Simulation summary

Task: estimate the r2SCAN+rVV10 result for KTlGa2S4 in C2/c.
Answer: total magnetization per formula unit 0.00 μB